DFT results

We ran PET-MAD-S 1.6 (machine-learned potential) on KTaS3 (potassium tantalum sulfide) in Pm-3m and found that its unit cell volume (Z = 1) is 113.4 Å³. We ran DFT (PBEsol) on NbV3CN3 in P3m1 and found that its cell volume is 72.86 Å³ and its number of atoms in the cell is 8. We ran r2SCAN meta-GGA on Pb3BiRu4O14 (lead bismuth ruthenium oxide) in C2 and found that its volume of the conventional unit cell is 554.4 Å³ and its number of atoms in the cell is 44. We ran r2SCAN meta-GGA on La3Fe2Ga3 intermetallic in C2/m and found that its conventional cell volume (Z = 2) is 368.6 Å³ and its volume per atom is 23.04 Å³. We ran DFT (PBE) on CO2 in P6222 and found that its unit cell volume is 74.12 Å³ and its number of atoms in the cell is 9. We ran WC on SrSi2 (strontium silicide) in P4332 and found that its unit cell volume is 276.9 Å³ and its number of atoms in the cell is 12. We ran HSEsol on topaz-OH (Al2SiO4(OH)2) in Pnma and found that its cell volume V (Z = 4) is 349.8 Å³. When LaCoC (lanthanum cobalt carbide) in P21/c is calculated with r2SCAN meta-GGA, the unit cell volume (12 atoms) is 187.0 Å³.